r2SCAN+rVV10 and r2SCAN predicts that BaZnCl4 (space group Pnna, No. 52) has a frequency ω of the strongest infrared-active mode of 278 cm-1, an integrated IR intensity (strongest peak) of 121 km/mol, a total infrared absorption intensity of 795 km/mol and a frequency of the highest polar LO mode of 317 cm-1.
PBEsol+U gives Ca2Ru7O18 (space group P-1, No. 2) a frequency ω of the strongest infrared-active mode of 636 cm-1, an integrated IR intensity (strongest peak) of 4794 km/mol, a total infrared absorption intensity of 33458 km/mol and a frequency of the highest polar LO mode of 779 cm-1.
r2SCAN meta-GGA gives Ca4Bi2O9 (space group P-3c1) a frequency ω of the strongest infrared-active mode of 417 cm-1, an integrated IR intensity (strongest peak) of 1970 km/mol, a total infrared absorption intensity of 9641 km/mol and a frequency of the highest polar LO mode of 611 cm-1.
r2SCAN+U and HSE06 gives HoCrO3 (space group Pnma) a frequency ω of the strongest infrared-active mode of 476 cm-1, an integrated IR intensity (strongest peak) of 624 km/mol, a total infrared absorption intensity of 4328 km/mol and a frequency of the highest polar LO mode of 730 cm-1.
r2SCAN+rVV10 and r2SCAN predicts that Na3Sr3GaP4 (space group P6_3mc, No. 186) has a frequency ω of the strongest infrared-active mode of 196 cm-1, an integrated IR intensity (strongest peak) of 1123 km/mol, a total infrared absorption intensity of 4339 km/mol and a frequency of the highest polar LO mode of 329 cm-1.
r2SCAN+U and HSE06 predicts that Ni2VO3(PO4) (space group Cm) has a frequency ω of the strongest infrared-active mode of 810 cm-1, an integrated IR intensity (strongest peak) of 1837 km/mol, a total infrared absorption intensity of 10994 km/mol and a frequency of the highest polar LO mode of 1189 cm-1.
r2SCAN meta-GGA gives RbCuO (space group I4/mmm, No. 139) a frequency ω of the strongest infrared-active mode of 604 cm-1, an integrated IR intensity (strongest peak) of 369 km/mol, a total infrared absorption intensity of 511 km/mol and a frequency of the highest polar LO mode of 635 cm-1.
r2SCAN and HSE06 gives KFe2S3 (space group Cmcm, No. 63) a frequency ω of the strongest infrared-active mode of 326 cm-1, an integrated IR intensity (strongest peak) of 501 km/mol, a total infrared absorption intensity of 989 km/mol and a frequency of the highest polar LO mode of 418 cm-1.
r2SCAN meta-GGA gives KZn2(BO3)Br2 (space group R32, No. 155) a frequency ω of the strongest infrared-active mode of 1262 cm-1, an integrated IR intensity (strongest peak) of 2811 km/mol, a total infrared absorption intensity of 4171 km/mol and a frequency of the highest polar LO mode of 1318 cm-1.
r2SCAN and HSE06 predicts that Sr2YCu2AlO7 (space group Ima2, No. 46) has a frequency ω of the strongest infrared-active mode of 812 cm-1, an integrated IR intensity (strongest peak) of 977 km/mol, a total infrared absorption intensity of 8342 km/mol and a frequency of the highest polar LO mode of 875 cm-1.
r2SCAN meta-GGA gives LiSrGaN2 (space group C2/m, No. 12) a frequency ω of the strongest infrared-active mode of 341 cm-1, an integrated IR intensity (strongest peak) of 441 km/mol, a total infrared absorption intensity of 4375 km/mol and a frequency of the highest polar LO mode of 737 cm-1.
r2SCAN meta-GGA gives Ca4Al6O12S (space group I-43m) a frequency ω of the strongest infrared-active mode of 831 cm-1, an integrated IR intensity (strongest peak) of 6111 km/mol, a total infrared absorption intensity of 13422 km/mol and a frequency of the highest polar LO mode of 910 cm-1.